silicon lanthanum aluminum oxynitride glass (La/(Si+La+Al) = 0.3, Al/(Si+La+Al) = 0.05, N/(N+O) = 0.19) by r²SCAN+rVV10 (remark: a learned potential made the glass) → average Born effective charge of Al 2.76 e, average Born effective charge of La 3.96 e, average Born effective charge of N -2.31 e, average Born effective charge of O -1.99 e, average Born effective charge of Si 3.21 e
Hf0.78Ta0.22O2.11 glass by r²SCAN+rVV10 (remark: a learned potential made the glass) → average Born effective charge of Hf 5.08 e, average Born effective charge of O -2.50 e, average Born effective charge of Ta 5.86 e
Ge0.33Se0.37S0.3 glass by r²SCAN+rVV10 (remark: a learned potential made the glass) → average Born effective charge of Ge 2.43 e, average Born effective charge of S -1.38 e, average Born effective charge of Se -1.03 e
Mg0.45Hf0.31Zr0.24O1.55 glass by r²SCAN+rVV10 (remark: a learned potential made the glass) → average Born effective charge of Hf 4.71 e, average Born effective charge of Mg 2.11 e, average Born effective charge of O -2.32 e, average Born effective charge of Zr 4.89 e
Al0.47Hf0.2Zr0.19Si0.14O1.77 glass by r²SCAN+rVV10 (remark: a learned potential made the glass) → average Born effective charge of Al 2.93 e, average Born effective charge of Hf 4.71 e, average Born effective charge of O -2.09 e, average Born effective charge of Si 3.35 e, average Born effective charge of Zr 4.79 e
Ta0.89Y0.11O2.39 glass by r²SCAN+rVV10 (remark: a learned potential made the glass) → average Born effective charge of O -2.48 e, average Born effective charge of Ta 6.15 e, average Born effective charge of Y 4.18 e